Task: estimate the DFT (r2SCAN) result for tetragonal Pd₂TiGe (I4/mmm).
Answer: σ_abs/V for a small spherical nanoparticle in water at λ = 400–700 nm 11 μm²/μm³ and σ_abs/V for a small spherical nanoparticle in water at λ = 700–1350 nm 3.8 μm²/μm³

Task: estimate the DFT (PBEsol) result for Au2AgZn4 (R-3m).
Answer: room-temperature resistivity 8.8 μΩ cm

Task: estimate the HSE06 with spin–orbit coupling result for Bi3InSn2Se8 (C2/m).
Answer: Seebeck coefficient at zero doping and 300 K with 1/τ(E) ∝ DOS(E) -205 uV/K, Seebeck coefficient at zero doping and 600 K with 1/τ(E) ∝ DOS(E) -145 uV/K and Seebeck coefficient at zero doping and 900 K with 1/τ(E) ∝ DOS(E) -114 uV/K

Q: What does PET-OMAD-S (machine-learned potential) give for tetragonal Ga₅P₃Sb₂ (I4̄m2)?
A: The c44 is 45.98 GPa, the Poisson's ratio (Voigt–Reuss–Hill average) is 0.269, the estimated Vickers hardness (empirical correlation) is 5.343 GPa, the longitudinal sound velocity vl (polycrystalline) is 4.779 km s⁻¹, the transverse elastic wave velocity in the polycrystal is 2.685 km s⁻¹ and the Debye temperature ΘD from the average sound velocity is 312.0 K.

Q: What does r2SCAN+U give for SrCr3(BO3)4 (R32)?
A: The magnitude of the Cr quadrupole coupling constant is 13.9 MHz and the highest Cr NQR frequency is 7.08 MHz.

Task: estimate the r2SCAN with HSE06 band edges result for interstitial O in cubic spinel ZnGa₂O₄.
Answer: E_ZPL (electron capture, initial charge +1) 3.05 eV, structural relaxation energy after a defect of charge +1 captures an electron 1.16 eV, ⟨ħω⟩ (e⁻ capture, initial q = +1) 86 meV, lower bound on the electron–phonon coupling strength (Huang–Rhys S) for electron capture at defect charge +1 13.4, classical electron capture barrier for charge state +1 0.77 eV and Eem (radiative e⁻ capture, initial charge +1) 1.89 eV

Task: estimate the DFT (r2SCAN) result for the (100) face of orthorhombic ScPtGa (Pnma).
Answer: surface energy γ 1.49 J m-2

Task: estimate the r2SCAN+rVV10 result for P63mc AlN(0001)A on F-43m BP(111)B, fit 2.
Answer: work per unit area to separate the interface into two free surfaces 4.04 J m-2, shortest interatomic distance across the interface 1.52 Å and interface dipole barrier -1.60 eV